Computed values

Task: estimate the r2SCAN result for Cs2Li4Br5Cl (space group I-42m) (under +2.4% shear between [100] and [001]).
Answer: E_strain 0.689 meV atom⁻¹ and shear stress component 0.315 GPa

Q: What does PET-MAD-S 1.6 (machine-learned potential) give for bcc molybdenum ((111)-plane biaxial strain: -0.75%)?
A: The E_strain is 1.844 meV atom⁻¹ and the average in-plane stress (tensile positive) is -2.506 GPa.

Q: What does WC give for K2LiAlH6 (space group Fm-3m) (+1.6% biaxial strain in the (001) plane)?
A: The E_strain is 0.942 meV atom⁻¹ and the average in-plane stress (tensile positive) is 0.934 GPa.

Q: What does PET-MAD-S 1.6 (machine-learned potential) give for Co4ZrTaSi4 (space group Cmmm) ((001)-plane biaxial strain: -0.8%)?
A: The E_strain is 2.167 meV atom⁻¹ and the average in-plane stress (tensile positive) is -3.403 GPa.

Q: What does PET-MAD-S 1.6 (machine-learned potential) give for ordered Sn0.5Ge0.5Se (space group C2/m) (ε_[0001] = +1%, uniaxial)?
A: The E_strain is 0.449 meV atom⁻¹ and the uniaxial stress σ (positive in tension) is 0.568 GPa.

Q: What does PBEsol give for tin carbide (space group P3m1) ((0001)-plane biaxial strain: +2.4%)?
A: The E_strain is 17.81 meV atom⁻¹ and the average in-plane stress (tensile positive) is 7.138 GPa.

Q: What does BEEF-vdW give for Au3Cu2 (space group P-3m1) (ε_[11-20] = +1.2%, uniaxial) (remark: doubtful)?
A: The E_strain is -0.034 meV atom⁻¹.

Task: estimate the TPSS result for ordered Sn0.125Si0.875 (space group P-4m2) (biaxially strained by +1% in the (001) plane, cell otherwise fixed).
Answer: E_strain 2.448 meV atom⁻¹ and average in-plane stress (tensile positive) 1.845 GPa

Task: estimate the PBEsol result for InGa3AlN5 (space group R3m) ((0001)-plane biaxial strain: +1.6%).
Answer: E_strain 7.127 meV atom⁻¹ and average in-plane stress (tensile positive) 5.809 GPa

Task: estimate the r2SCAN result for Pb2Sn2SeS3 (space group Cmmm) (ε_[001] = +0.5%, uniaxial).
Answer: E_strain 0.124 meV atom⁻¹ and uniaxial stress σ (positive in tension) 0.306 GPa

Q: What does r2SCAN give for scheelite strontium tungstate (space group I41/a) (ε_[110] = +0.8%, uniaxial)?
A: The E_strain is 0.292 meV atom⁻¹ and the uniaxial stress σ (positive in tension) is 0.796 GPa.

Q: What does PET-OMAD-S (machine-learned potential) give for Cu7Si (space group Fm-3m) (+1% axial strain along [110] at fixed cross-section)?
A: The E_strain is 0.796 meV atom⁻¹ and the uniaxial stress σ (positive in tension) is 2.219 GPa.